We ran DFT (r2SCAN) on AuMn₄S₈ [F4̄3m, no. 216] (remark: metallic, and in good metals electrons carry most of the heat) and found that its B/G ratio is 2.58, its longitudinal elastic wave velocity (vl) is 4.69 km/s, its shear wave velocity is 2.37 km/s, its mean sound velocity vm is 2.66 km/s, its T_Debye is 297 K and its theoretical minimum κL is 0.74 W/(m K).
We ran DFT (r2SCAN) on Sc2Rh3Ga [P-3m1] (remark: metallic, and in good metals electrons carry most of the heat) and found that its B/G ratio is 2.23, its longitudinal elastic wave velocity (vl) is 5.65 km/s, its shear wave velocity is 3.00 km/s, its mean sound velocity vm is 3.35 km/s, its T_Debye is 401 K and its theoretical minimum κL is 1.0 W/(m K).